DFT results

FeCr2O4 (I41/amd) by r2SCAN+U -> isochoric heat capacity CV at T = 50 K 11.2 J/(mol K), isochoric heat capacity CV at T = 100 K 38.5 J/(mol K), isochoric heat capacity CV at T = 200 K 94.5 J/(mol K), isochoric heat capacity CV at T = 298 K 127.4 J/(mol K), isochoric heat capacity CV at T = 600 K 160.3 J/(mol K), isochoric heat capacity CV at T = 1000 K 169.4 J/(mol K) [experimental value: FeCr2O4 (Fd-3m): heat capacity = 133.7 J/(mol K) (298 K)]
ErAu₃Al₇ (R3̄c) by DFT-r2SCAN -> isochoric heat capacity CV at T = 50 K 69 J/(mol K), isochoric heat capacity CV at T = 100 K 150 J/(mol K), isochoric heat capacity CV at T = 200 K 226 J/(mol K), isochoric heat capacity CV at T = 298 K 250 J/(mol K), isochoric heat capacity CV at T = 600 K 268 J/(mol K), isochoric heat capacity CV at T = 1000 K 272 J/(mol K)
Na4FeO3 (Cc) by r2SCAN+U -> isochoric heat capacity CV at T = 50 K 32.0 J/(mol K), isochoric heat capacity CV at T = 100 K 88.0 J/(mol K), isochoric heat capacity CV at T = 200 K 148.0 J/(mol K), isochoric heat capacity CV at T = 298 K 171.2 J/(mol K), isochoric heat capacity CV at T = 600 K 191.2 J/(mol K), isochoric heat capacity CV at T = 1000 K 196.8 J/(mol K)
PbGe(PO₄)₂ (C2/c) by DFT-r2SCAN -> isochoric heat capacity CV at T = 50 K 36 J/(mol K), isochoric heat capacity CV at T = 100 K 80 J/(mol K), isochoric heat capacity CV at T = 200 K 151 J/(mol K), isochoric heat capacity CV at T = 298 K 196 J/(mol K), isochoric heat capacity CV at T = 600 K 258 J/(mol K), isochoric heat capacity CV at T = 1000 K 282 J/(mol K)
MnAlF₅ (C2/c) by r2SCAN+U -> isochoric heat capacity CV at T = 50 K 25.2 J/(mol K), isochoric heat capacity CV at T = 100 K 63.7 J/(mol K), isochoric heat capacity CV at T = 200 K 114.8 J/(mol K), isochoric heat capacity CV at T = 298 K 140.0 J/(mol K), isochoric heat capacity CV at T = 600 K 163.8 J/(mol K), isochoric heat capacity CV at T = 1000 K 170.8 J/(mol K)
Nb₂CAs MAX phase by DFT-r2SCAN -> isochoric heat capacity CV at T = 50 K 12.0 J/(mol K), isochoric heat capacity CV at T = 100 K 42.0 J/(mol K), isochoric heat capacity CV at T = 200 K 70.8 J/(mol K), isochoric heat capacity CV at T = 298 K 83.2 J/(mol K), isochoric heat capacity CV at T = 600 K 94.8 J/(mol K), isochoric heat capacity CV at T = 1000 K 98.0 J/(mol K)
gamma-In₂Se₃ by r2SCAN+rVV10 -> isochoric heat capacity CV at T = 50 K 53.0 J/(mol K), isochoric heat capacity CV at T = 100 K 91.0 J/(mol K), isochoric heat capacity CV at T = 200 K 114.0 J/(mol K), isochoric heat capacity CV at T = 298 K 119.5 J/(mol K), isochoric heat capacity CV at T = 600 K 123.5 J/(mol K), isochoric heat capacity CV at T = 1000 K 124.0 J/(mol K) [experimental value: In2Se3 (α): heat capacity = 124.1 J/(mol K) (298.15 K, mean of several calorimetric measurements)]
PdSb2F12 (P-1) by r2SCAN+rVV10 -> isochoric heat capacity CV at T = 50 K 75 J/(mol K), isochoric heat capacity CV at T = 100 K 158 J/(mol K), isochoric heat capacity CV at T = 200 K 253 J/(mol K), isochoric heat capacity CV at T = 298 K 302 J/(mol K), isochoric heat capacity CV at T = 600 K 351 J/(mol K), isochoric heat capacity CV at T = 1000 K 366 J/(mol K)
MnRe2O8 (C2/m) by r2SCAN+U+rVV10 -> isochoric heat capacity CV at T = 50 K 56 J/(mol K), isochoric heat capacity CV at T = 100 K 111 J/(mol K), isochoric heat capacity CV at T = 200 K 170 J/(mol K), isochoric heat capacity CV at T = 298 K 201 J/(mol K), isochoric heat capacity CV at T = 600 K 246 J/(mol K), isochoric heat capacity CV at T = 1000 K 263 J/(mol K)
pyrite-type PdAs₂ by DFT-r2SCAN -> isochoric heat capacity CV at T = 50 K 15.6 J/(mol K), isochoric heat capacity CV at T = 100 K 43.2 J/(mol K), isochoric heat capacity CV at T = 200 K 64.2 J/(mol K), isochoric heat capacity CV at T = 298 K 69.6 J/(mol K), isochoric heat capacity CV at T = 600 K 73.5 J/(mol K), isochoric heat capacity CV at T = 1000 K 74.4 J/(mol K)
KBeF₃ (P2₁2₁2₁) by DFT-r2SCAN -> isochoric heat capacity CV at T = 50 K 26.5 J/(mol K), isochoric heat capacity CV at T = 100 K 53.0 J/(mol K), isochoric heat capacity CV at T = 200 K 81.0 J/(mol K), isochoric heat capacity CV at T = 298 K 96.0 J/(mol K), isochoric heat capacity CV at T = 600 K 114.5 J/(mol K), isochoric heat capacity CV at T = 1000 K 120.5 J/(mol K)
Co3TeO8 (P63mc) by r2SCAN+U -> isochoric heat capacity CV at T = 50 K 13 J/(mol K), isochoric heat capacity CV at T = 100 K 52 J/(mol K), isochoric heat capacity CV at T = 200 K 142 J/(mol K), isochoric heat capacity CV at T = 298 K 203 J/(mol K), isochoric heat capacity CV at T = 600 K 269 J/(mol K), isochoric heat capacity CV at T = 1000 K 288 J/(mol K)